[GFN1-xTB (tight binding)] In5P3As2 in I-4m2: unit-cell volume = 542.5 Å³, number of formula units Z = 2, volume per atom = 27.13 Å³